Computed values

According to r²SCAN, La2MoTe3O12 (space group Pnma) has an EFG V_zz (La) of -9.07 ×10²¹ V/m², a lanthanum electric field gradient (EFG) asymmetry parameter of 0.95, a magnitude of the La quadrupole coupling constant of 45.2 MHz, a highest NQR transition frequency for La of 8.74 MHz, an EFG V_zz (Mo) of -2.44 ×10²¹ V/m² and a molybdenum electric field gradient (EFG) asymmetry parameter of 0.05. At the HSE06 level, LaInTeSe (space group Pm) shows a calculated lowest direct bandgap of 0.758 eV. At the HSE06 level, Te-site N in Zn2TeSe (space group Cm) (2a site at (0.43, 0, 0.8)) shows an ε(0/−) − E_v of 0.05 eV and an E_c − ε(0/−) of 2.05 eV. At the HSE06 level, the (010) surface of CuScW2O8 (space group P-1) (ending in half a plane of Cu over O, from the bulk band edges) shows a surface ionization potential (IP) of 6.4 eV. At the PBEsol level, Ti3MoIr2 (space group Cmmm) (+1% (001) biaxial strain) shows a lowest zone-center optical phonon frequency (negative if imaginary) of 110.9 cm-1. According to HSE06, Sr5P3F (space group P63/mcm) has an ε_∞ of 6.78, a refractive index (RI) of 2.60, a birefringence δ of 0.110, a reflectance R (hν < E_g) of 0.198 and an electronic polarisability of 35.7 Å³ per formula unit. According to r2SCAN+rVV10 shifted to the HSE06 gap, Tl2InGaSe4 (space group I-4) has a real part of the refractive index at 589 nm with the electric field perpendicular to c of 3.34 and a n_c(589 nm) of 2.81. At the r2SCAN+U level, nickel orthotellurate (space group R-3) shows an electron DOS effective mass of 0.37 m0, an effective density of states for electrons at T = 300 K of 5.6e+18 per cm³, an energy difference from the first conduction band to the next with the same spin of 0.87 eV, a hole effective mass of 9.0 m0, a valence band DOS mass of 14 m0 and a N_v at 300 K of 1.3e+21 per cm³. At the r2SCAN with HSE06 band edges level, C on N's site in In2AlN3 (space group Cmc21) (site 8b at 0.15 0.18 0.6, in equilibrium with the phases into which the crystal would decompose) shows a formation energy in the +2 charge state with the Fermi level at the valence band maximum of 2.94 eV, a formation energy in the 0 charge state with the Fermi level at the valence band maximum of 3.58 eV and a formation energy in the -1 charge state with the Fermi level at the valence band maximum of 4.81 eV. According to r2SCAN+rVV10, BaSrLa2Se4 (space group P2/m) has a ΔH_f of -2.3 eV atom⁻¹. At the r²SCAN level, barium cadmium tantalate (space group P-3m1) shows a maximum polar-mode LO frequency ω_LO of 835 cm-1. According to r2SCAN+U, MnAuO3 (space group P21/m) has a m_e* at 5° from [101] of 0.96 m0, an electron effective mass m_e* along the b direction of 1.4 m0 and a m_e* at 11° from [10−1] of 7.7 m0.